## Ba₂F₈Tc (C2/m, monoclinic)
r2SCAN results
nearest neighbours (Tc–F): 1.92 Å
nearest neighbours (Ba–F): 2.56 Å